Computed values

copper(II) metavanadate (CuV₂O₆) [#2]; r²SCAN shifted to the HSE06 gap; static refractive index n(0) 2.18; ion-clamped dielectric constant 4.74; n(589 nm) 2.26; birefringence in the long-wavelength limit 0.253; birefringence value (Δn) at λ = 589 nm 0.283; Abbe number (νd) 20
BaPtSi₂ [#59]; r2SCAN; mean atomic volume 22.6 Å3/atom
cesium hexachloroosmate(IV) (Cs₂OsCl₆) [#139]; r²SCAN+rVV10; magnitude of the Os spin magnetic moment with spin-orbit coupling 1.12 Bohr magnetons
δ-aluminium oxide hydroxide [#31], temperature: 300 K; r2SCAN; 50% thermal conductivity accumulation frequency at 100 nm grain size 239 cm^-1; 90% thermal conductivity accumulation frequency at 100 nm grain size 445 cm^-1
CoNiV₆ [#200]; r2SCAN; calculated electronic band gap 0.00 eV
AuCu₂Zn [#25]; r2SCAN; σ_abs/V for a small spherical nanoparticle in water at λ = 400–700 nm 28 μm²/μm³; σ_abs/V for a small spherical nanoparticle in water at λ = 700–1350 nm 1.0 μm²/μm³
K3Na2Sr3Nb4Mo4O24 [C2], double counting: following, bands: pbesol, kelvin: 600; PBEsol+DMFT at 600 K; magnetic-ion character at the poorer band edge in DMFT, set to 0 if gapless or if a wide band determines the gap 0.00 %
O₇Te₂Zn₂ [#1]; r2SCAN; bulk modulus 62.1 GPa